Within HSE06 + spin-orbit coupling, a Mg₀.₅₆₂₅Hg₀.₄₃₇₅Te/Mg₀.₇₅Hg₀.₂₅Te heterostructure, coherently strained to (001)-oriented CdTe is found to have a conduction band step from Mg0.5625Hg0.4375Te to Mg0.75Hg0.25Te of 0.286 eV, a valence band step from Mg0.75Hg0.25Te to Mg0.5625Hg0.4375Te of 0.209 eV, a theoretical band gap of Mg0.5625Hg0.4375Te of 1.304 eV and a theoretical band gap of Mg0.75Hg0.25Te of 1.799 eV. In0.6875Ga0.3125As0.75Sb0.25/GaSb on GaSb(001) was studied in HSE06 + spin-orbit coupling, where its conduction band step from In₀.₆₈₇₅Ga₀.₃₁₂₅As₀.₇₅Sb₀.₂₅ to GaSb equals 0.790 eV, its valence band step from GaSb to In₀.₆₈₇₅Ga₀.₃₁₂₅As₀.₇₅Sb₀.₂₅ equals -0.299 eV, its theoretical band gap of In₀.₆₈₇₅Ga₀.₃₁₂₅As₀.₇₅Sb₀.₂₅ equals 0.098 eV and its theoretical band gap of GaSb equals 0.589 eV. Within HSE06 + spin-orbit coupling, an In₀.₈₇₅Ga₀.₁₂₅As₀.₂₅P₀.₇₅/indium phosphide heterostructure, coherently strained to (110)-oriented InP is found to have a conduction band step from In₀.₈₇₅Ga₀.₁₂₅As₀.₂₅P₀.₇₅ to InP of 0.118 eV, a valence band step from InP to In₀.₈₇₅Ga₀.₁₂₅As₀.₂₅P₀.₇₅ of 0.140 eV, a theoretical band gap of In₀.₈₇₅Ga₀.₁₂₅As₀.₂₅P₀.₇₅ of 1.127 eV and a theoretical band gap of InP of 1.384 eV. a β-Ga₂O₃/β-Ga₁.₅In₀.₅O₃ heterostructure, coherently strained to (001)-oriented β-In₀.₂₅Ga₁.₇₅O₃ was studied in a dielectric-dependent hybrid + spin-orbit coupling, where its conduction band step from β-Ga2O3 to β-Ga1.5In0.5O3 equals -0.237 eV, its theoretical band gap of β-Ga₂O₃ equals 4.80 eV and its theoretical band gap of β-Ga1.5In0.5O3 equals 4.56 eV. Si0.6875Ge0.21875Sn0.09375/Si0.40625Ge0.59375 on Si0.5Ge0.5(110) was studied in HSE06 + spin-orbit coupling, where its conduction band step from Si₀.₆₈₇₅Ge₀.₂₁₈₇₅Sn₀.₀₉₃₇₅ to Si₀.₄₀₆₂₅Ge₀.₅₉₃₇₅ equals 0.186 eV, its valence band step from Si₀.₄₀₆₂₅Ge₀.₅₉₃₇₅ to Si₀.₆₈₇₅Ge₀.₂₁₈₇₅Sn₀.₀₉₃₇₅ equals -0.043 eV, its theoretical band gap of Si₀.₆₈₇₅Ge₀.₂₁₈₇₅Sn₀.₀₉₃₇₅ equals 0.782 eV and its theoretical band gap of Si₀.₄₀₆₂₅Ge₀.₅₉₃₇₅ equals 0.925 eV. Within HSE06 + spin-orbit coupling, a gallium phosphide/Ga₀.₅₆₂₅Al₀.₄₃₇₅P heterostructure, coherently strained to (110)-oriented GaP is found to have a conduction band step from GaP to Ga0.5625Al0.4375P of -0.268 eV, a valence band step from Ga0.5625Al0.4375P to GaP of 0.252 eV, a theoretical band gap of GaP of 2.218 eV and a theoretical band gap of Ga0.5625Al0.4375P of 2.202 eV. Within HSE06 + spin-orbit coupling, In0.4375Ga0.5625As0.625Sb0.375/InAs0.5625P0.4375 on InAs(110) is found to have a conduction band step from In₀.₄₃₇₅Ga₀.₅₆₂₅As₀.₆₂₅Sb₀.₃₇₅ to InAs₀.₅₆₂₅P₀.₄₃₇₅ of -0.0974 eV, a valence band step from InAs₀.₅₆₂₅P₀.₄₃₇₅ to In₀.₄₃₇₅Ga₀.₅₆₂₅As₀.₆₂₅Sb₀.₃₇₅ of 0.464 eV, a theoretical band gap of In₀.₄₃₇₅Ga₀.₅₆₂₅As₀.₆₂₅Sb₀.₃₇₅ of 0.182 eV and a theoretical band gap of InAs₀.₅₆₂₅P₀.₄₃₇₅ of 0.548 eV. Within HSE06 + spin-orbit coupling, an aluminum antimonide/indium arsenide heterostructure, coherently strained to (110)-oriented InAs is found to have a conduction band step from AlSb to InAs of -1.339 eV, a valence band step from InAs to AlSb of 0.277 eV, a theoretical band gap of AlSb of 1.362 eV and a theoretical band gap of InAs of 0.300 eV. Experimentally, the interface of AlSb with InAs has a conduction band offset of 1.35 eV (in size). Experimentally, the interface of InAs with AlSb has a valence band offset of 0.11 eV (AlSb's edge is the higher, 300 K). Within a dielectric-dependent hybrid + spin-orbit coupling, a β-Ga1.75Al0.25O3/β-In0.25Al0.75GaO3 heterostructure, coherently strained to (001)-oriented β-In0.25Al0.75GaO3 is found to have a conduction band step from β-Ga1.75Al0.25O3 to β-In0.25Al0.75GaO3 of 0.255 eV, a theoretical band gap of β-Ga1.75Al0.25O3 of 5.229 eV and a theoretical band gap of β-In0.25Al0.75GaO3 of 5.496 eV. GaAs0.375Sb0.625/GaAs0.25Sb0.75 on InP(001) was studied in HSE06 + spin-orbit coupling, where its conduction band step from GaAs₀.₃₇₅Sb₀.₆₂₅ to GaAs₀.₂₅Sb₀.₇₅ equals 0.095 eV, its valence band step from GaAs₀.₂₅Sb₀.₇₅ to GaAs₀.₃₇₅Sb₀.₆₂₅ equals -0.109 eV, its theoretical band gap of GaAs₀.₃₇₅Sb₀.₆₂₅ equals 0.648 eV and its theoretical band gap of GaAs₀.₂₅Sb₀.₇₅ equals 0.634 eV. CaTiO3/PbTi0.5Ge0.5O3 on PbTi0.5Ge0.5O3(001) was studied in a dielectric-dependent hybrid + spin-orbit coupling (remark: this method failed a lab check: barrier for electrons), where its conduction band step from CaTiO₃ to PbTi₀.₅Ge₀.₅O₃ equals 0.383 eV. Within HSE06 + spin-orbit coupling, an Al₀.₁₈₇₅In₀.₈₁₂₅As/ZnTe₀.₇₅S₀.₂₅ heterostructure, coherently strained to (110)-oriented InP (remark: this method failed a lab check: barrier for electrons) is found to have a conduction band step from Al0.1875In0.8125As to ZnTe0.75S0.25 of 0.769 eV. Within HSE06 + spin-orbit coupling, In0.5625Al0.0625Ga0.375As/In0.5Al0.3125Ga0.1875As on InP(001) is found to have a conduction band step from In₀.₅₆₂₅Al₀.₀₆₂₅Ga₀.₃₇₅As to In₀.₅Al₀.₃₁₂₅Ga₀.₁₈₇₅As of 0.274 eV, a valence band step from In₀.₅Al₀.₃₁₂₅Ga₀.₁₈₇₅As to In₀.₅₆₂₅Al₀.₀₆₂₅Ga₀.₃₇₅As of 0.149 eV, a theoretical band gap of In₀.₅₆₂₅Al₀.₀₆₂₅Ga₀.₃₇₅As of 0.691 eV and a theoretical band gap of In₀.₅Al₀.₃₁₂₅Ga₀.₁₈₇₅As of 1.11 eV. a PbTi0.75Zr0.25O3/Ag0.5Na0.5TaO3 heterostructure, coherently strained to (001)-oriented PbTi0.75Zr0.25O3 was studied in a dielectric-dependent hybrid + spin-orbit coupling (remark: this method failed a lab check: barrier for electrons), where its conduction band step from PbTi0.75Zr0.25O3 to Ag0.5Na0.5TaO3 equals 0.423 eV. Within HSE06 + spin-orbit coupling, a Cd₀.₅₆₂₅Hg₀.₄₃₇₅Te/CdTe₀.₅₆₂₅Se₀.₄₃₇₅ heterostructure, coherently strained to (001)-oriented CdTe is found to have a conduction band step from Cd0.5625Hg0.4375Te to CdTe0.5625Se0.4375 of 0.211 eV, a valence band step from CdTe0.5625Se0.4375 to Cd0.5625Hg0.4375Te of 0.333 eV, a theoretical band gap of Cd0.5625Hg0.4375Te of 0.516 eV and a theoretical band gap of CdTe0.5625Se0.4375 of 1.060 eV. Within HSE06 + spin-orbit coupling, a GaP₀.₉₃₇₅As₀.₀₆₂₅/Al₀.₇₅In₀.₂₅P heterostructure, coherently strained to (001)-oriented GaP is found to have a conduction band step from GaP0.9375As0.0625 to Al0.75In0.25P of -0.484 eV, a valence band step from Al0.75In0.25P to GaP0.9375As0.0625 of 0.347 eV, a theoretical band gap of GaP0.9375As0.0625 of 2.154 eV and a theoretical band gap of Al0.75In0.25P of 2.017 eV.